{"compound": "trigonal Cs2EuO2", "space_group": "P-3m1, trigonal", "method": "r²SCAN", "conventional cell volume [Å³]": 147.3, "number of formula units Z": 1}
{"compound": "orthorhombic C13H6F3I2N", "space_group": "P2_12_12_1, orthorhombic", "method": "PET-OMAD-S+D3(BJ) (machine-learned potential)", "remark": "doubtful: it relaxed to a cell whose proportions differ from the given one's by over 8%", "conventional cell volume (100 atoms) [Å³]": 1279}
{"compound": "hexagonal Pd3Cu3Sn2", "space_group": "P-6m2, hexagonal", "method": "GGA-PBEsol", "conventional cell volume (8 atoms) [Å³]": 119.1}
{"compound": "monoclinic NaV2O4", "space_group": "P2/c, monoclinic", "method": "r2SCAN+rVV10", "conventional cell volume (14 atoms) [Å³]": 162.1, "volume per atom [Å³]": 11.58}
{"compound": "rutile SnO2", "space_group": "P42/mnm", "method": "WC", "conventional cell volume [Å³]": 72.67, "number of atoms in the cell": 6}
{"compound": "Ti2Pt", "space_group": "I4/mcm", "method": "r²SCAN", "conventional cell volume (Z = 4) [Å³]": 205.1}
{"compound": "orthorhombic RhAl3", "space_group": "Cmcm, orthorhombic", "method": "r²SCAN", "conventional cell volume [Å³]": 242.5, "number of atoms in the cell": 16}
{"compound": "MgIr2O6", "space_group": "Cmmm", "method": "N12", "conventional cell volume (Z = 4) [Å³]": 378.2}
{"compound": "cubic TiNiCuAl", "space_group": "F-43m, cubic", "method": "GGA-PBEsol", "conventional cell volume [Å³]": 204.1, "number of atoms in the cell": 16}
{"compound": "Fe2ZrSi2", "space_group": "I4/mmm", "method": "SevenNet-l3i5 (machine-learned potential)", "conventional cell volume [Å³]": 138.2, "number of atoms in the cell": 10}
{"compound": "tetragonal Zr2NbRh", "space_group": "P4/mmm, tetragonal", "method": "PET-OMAD-S (machine-learned potential)", "conventional cell volume [Å³]": 73.17, "number of atoms in the cell": 4}
{"compound": "monoclinic TaPt3", "space_group": "P2_1/m, monoclinic", "method": "r2SCAN+rVV10", "conventional cell volume [Å³]": 247.0, "number of formula units Z": 4}
{"compound": "two-layer pseudowollastonite (CaSiO3)", "method": "MACE-MPA-0 (machine-learned potential)", "conventional cell volume (60 atoms) [Å³]": 825.3}
{"compound": "Cu3Au-type HfIr3", "method": "SevenNet-0 (machine-learned potential)", "conventional cell volume [Å³]": 62.55, "number of formula units Z": 1}
{"compound": "cubic BaSrCaFeO6", "space_group": "F-43m, cubic", "method": "r²SCAN", "conventional cell volume [Å³]": 539.4, "number of formula units Z": 4}
{"compound": "InS", "space_group": "R-3m", "method": "rev-vdW-DF2", "conventional cell volume (hexagonal axes) [Å³]": 321.5, "number of formula units Z": 6}